Calculated properties

r2SCAN+rVV10 gives In₂S₃ (indium sulfide) (Cmc2₁, orthorhombic) a hole effective mass along b of 0.54 m₀, a hole effective mass along the a axis of 1.1 m₀ and a c-axis hole effective mass of 2.6 m₀.
r2SCAN+D3(BJ)+SOC gives Mg₃Zn₁₈S₉P₂Te₁₀ (Cm, monoclinic) (small pair separation) (remark: doubtful: it includes the strain energy of another functional's geometry) an E_int of the pair (< 0 for attraction) of 0.164 eV.